tetragonal Ti₂Fe₂CoRhAl₂ (P4̄m2); DFT-r2SCAN; mean Bader basin volume (Ti) 8.9 Å³; mean Bader basin volume (Fe) 15.8 Å³; mean Bader basin volume (Co) 17.4 Å³; mean Bader basin volume (Rh) 21.4 Å³; mean Bader basin volume (Al) 5.9 Å³
tetragonal K₄SeTe (P4/mmm); DFT-HSE06; theoretical band gap 2.81 eV